Computed values

Formula, Symmetry, Theory, Calculated E_g (direct) [eV]
trigonal BeFeK₂H₆, P-3m1, DFT (r2SCAN), 2.35